HfTi2ZrO8 (space group P422) was studied in PBEsol+U, where its unit-cell volume equals 124.6 Å³, its number of formula units Z equals 1 and its volume per atom equals 10.39 Å³.
B1 strontium telluride was studied in DFT-PBE, where its unit-cell volume (8 atoms) equals 304.0 Å³ and its volume per atom equals 37.99 Å³.